First-principles data

With DFT-r2SCAN, we obtain for YScAg2Sn2 (P3m1) a shear modulus of 43.6 GPa, a Young's modulus of 111 GPa, a Poisson coefficient of 0.27, a theoretical density of 7.17 g/cc, a bulk modulus of 79.2 GPa and a universal anisotropy factor A_U of 0.15.
Calculations on Sr2IrAu3Ge4 (P-4m2) with DFT-r2SCAN yield an Au–Ge nearest-neighbor distance of 2.55 Å, an Ir–Ge nearest-neighbor distance of 2.55 Å and a Sr–Au nearest-neighbor distance of 3.36 Å.